DFT results

crystal	space group	theory	result
BaBrPSr	R3m	HSE	cell volume (hexagonal axes, 12 atoms) 417.4 Å³
GeLiPtY	F$\bar{4}$3m	r²SCAN	cell volume 274.7 Å³; number of formula units Z 4